DFT results

Crystal & Space group & System & Method & Remark & Result \\
\hline
LiSc7B8O4 & P-3m1 & - & r2SCAN meta-GGA & - & density ρ 3.82 g cm⁻³; E$_{hull}$ (compound itself excluded from the hull) 46 meV atom⁻¹; cohesive energy per atom 6.34 eV per atom; density of states at the Fermi energy 0.24 per eV per atom \\
Ni9Ga2S2 & I-4m2 & - & r2SCAN meta-GGA & - & d(log moment)/d(log volume) 5.95; B 170 GPa \\
HfZr2Fe9 & R-3m & - & r2SCAN meta-GGA & - & mean atoms-in-molecules (AIM) charge on Hf 1.57 e; mean atoms-in-molecules (AIM) charge on Zr 1.37 e; mean atoms-in-molecules (AIM) charge on Fe -0.48 e \\
Au2SiTe4 & I-42m & (101) surface, 5.2 Å film & HSE06 hybrid DFT & - & N(E) within ~0.2 eV of E$_{F}$ 0.490 states/eV per atom \\
CoRh$_{2}$Ir$_{9}$ & P4/mmm, #123 & - & r2SCAN meta-GGA & - & formation energy per atom 0.0 eV per atom \\
Nb$_{2}$Tl & I4/mmm, #139 & - & HISS & - & lowest optical phonon frequency at Γ (imaginary shown as negative) 129.9 cm^-1 \\
CuAlSeS & Pmm2, #25 & - & r2SCAN+rVV10 & - & rigidity modulus 34 GPa; Young's modulus 89 GPa \\
Lu$_{5}$Ir$_{2}$ & C2/c, #15 & - & r2SCAN meta-GGA & - & bandgap calculated with spin–orbit coupling (SOC) 0.00 eV \\
Nb$_{3}$Ru$_{4}$Cu & I4/mmm, #139 & - & r2SCAN meta-GGA & - & a-axis plasma energy 2.8 eV; plasma energy along the c axis 2.8 eV \\
LaRh$_{2}$GaSi & P4/nmm, #129 & - & r2SCAN meta-GGA & - & colour parameter L* 75; a* 2; color parameter b* -2; C*$_{ab}$ 3 \\
Mg6SnO8 & Fm-3m & Ho on Mg's site, in the growth that favours it most & r2SCAN with HSE06 band edges & further charges may be stable; The perfect crystal gains by a distortion that a defect or a carrier set off in another calculation, so it is probably unstable at 0 K, and these numbers are for the undistorted form & defect formation energy at the valence band maximum (q = +1) -1.62 eV; defect formation energy at the valence band maximum (q = -1) 10.00 eV \\
sulphotsumoite (Bi$_{3}$Te$_{2}$S) & - & - & r2SCAN+rVV10 & - & K$_{0}$ 32 GPa \\
Mg2ZnTe3 & Cc & - & r2SCAN+rVV10 & - & C$_{46}$ -5.9 GPa \\
zinc blende gallium(III) nitride & F-43m, #216 & holes & HSE06+SOC & - & Seebeck coefficient α for a doping density of 1e+18/cm³ at 300 K 626 uV/K; Seebeck coefficient α for a doping density of 1e+19/cm³ at 300 K 428 uV/K; Seebeck coefficient α for a doping density of 1e+20/cm³ at 300 K 236 uV/K; Seebeck coefficient α for a doping density of 1e+21/cm³ at 300 K 79 uV/K \\
Mg$_{2}$Zn$_{3}$Ga$_{3}$ & Pmmm, #47 & - & r2SCAN meta-GGA & - & electric field gradient V$_{zz}$ at Mg 0.02 ×10²¹ V/m² \\
alpha-nickel molybdate & C2/m, #12 & - & HSE06 hybrid DFT & - & electronic contribution to the dielectric constant 4.37; optical refractive index 2.09; birefringence 0.093; electronic zero-frequency reflectivity R(0) 0.124; high-frequency polarizability α$_{∞}$ 9.32 Å³ per formula unit \\
Ni4Mg2In5Sn & P-42m & - & vdW-DF-cx & - & average volume per atom 19 Å³/atom \\
Ca(OH)Cl & P63mc & - & r2SCAN meta-GGA & signs depend on the cell's orientation & r33 Pockels coefficient -3.15 pm/V; r51 Pockels coefficient -0.17 pm/V; r13 Pockels coefficient 0.16 pm/V \\
stannite copper magnesium tin selenide & - & - & DFT (PBEsol) & doubtful & average κ$_{L}$ at 300 K 4.454 W/mK; basal-plane (⊥ c) lattice thermal conductivity at T = 300 K 4.718 W/mK; κ$_{L}$,c(300 K) 3.924 W/mK; average lattice thermal conductivity of the isotopically pure crystal at 300 K 4.508 W/mK \\
MgPdPtAg & Pmmm, #47 & - & r2SCAN meta-GGA & - & rigidity modulus 52.6 GPa; Young's modulus 141 GPa; Poisson's ratio (μ) 0.33; density ρ 11.4 g cm⁻³; B 142 GPa; universal anisotropic index 1.4 \\
Co$_{2}$WSi$_{3}$ & P-4m2, #115 & +1.6% biaxial strain in (001), no Poisson relaxation & SOGGA & - & energy relative to the unstrained structure 10.24 meV atom⁻¹; mean biaxial stress (tension positive) 7.574 GPa \\
Mg$_{4}$SSe$_{2}$Te & I-42m, #121 & - & HSE06 hybrid DFT & - & theoretical minimum direct band gap 3.377 eV \\
Ga3AsTe2Se & Cm & - & r2SCAN meta-GGA & - & Kurtz–Perry effective second-harmonic generation coefficient d$_{KP}$ 82.5 pm/V; maximum SHG coefficient d for parallel pump and harmonic polarizations 124 pm/V; Miller δ 0.134 pm/V \\
SrTiIrO$_{6}$ & P312, #149 & temperature: 300 K & r2SCAN meta-GGA & - & median mean free path (MFP) of heat-conducting phonons 18 nm; median speed of heat-carrying phonons 2.4 km/s; median heat-carrier lifetime 7.3 ps \\
AcRuCoO$_{6}$ & P312, #149 & - & r2SCAN meta-GGA & - & average volume per atom 13 Å³/atom \\
Sr4SeS3 & P4/mmm & at 300 K & r2SCAN+rVV10 & - & a-axis lattice thermal conductivity 9.9 W/mK; lattice thermal conductivity along the b axis 9.9 W/mK; LTC along the c-axis 7.1 W/mK \\
PbPuTe$_{2}$ & R-3m, #166 & - & r2SCAN+rVV10 & - & magnetic moment 1.5 μ_B/atom \\
BaMn2Sn2 & I4/mmm & - & r2SCAN meta-GGA & - & ρλ product along the least favorable axis 262 ×10⁻¹⁶ Ω m² \\
YCuO$_{3}$ & Pbcm, #57 & - & r2SCAN meta-GGA & - & band gap pressure coefficient 13.7 meV/GPa; theoretical volume deformation potential of the band gap a$_{V}$ -1.95 eV; theoretical direct-gap volume deformation potential a$_{V}$ -0.81 eV; B 142 GPa \\
C$_{22}$H$_{26}$O$_{4}$ & P-1, #2 & - & r2SCAN+rVV10 & - & hull distance 177 meV atom⁻¹; cohesive energy per atom 4.83 eV per atom; density ρ 1.28 g cm⁻³ \\
SrCaSb & I4/mmm, #139 & temperature: 600 K & r2SCAN+rVV10 & - & cubic anharmonic force as a percentage of the harmonic force at classical thermal displacements 23; four-phonon scattering as a percentage of all scattering of heat-carrying phonons 17; percentage of κ$_{lat}$ carried by phonon coherences 7 \\
BaLuO6I & P312 & +1% biaxial strain in the (0001) plane & BLYP & - & energy relative to the unstrained structure 1.956 meV atom⁻¹; mean biaxial stress (tension positive) 1.718 GPa \\